| Crystal | Case | Theory | Remark | 3D migration barrier [eV] |
|---|---|---|---|---|
| bixbyite In₂O₃ | interstitial manganese diffusion, triply positive, unpaired electrons: 4 | r2SCAN meta-GGA | r2SCAN's barrier changed by +0.40 eV from the smaller supercell to the larger, so it may not be converged in the cell's size; this method missed its lab check | 0.82 |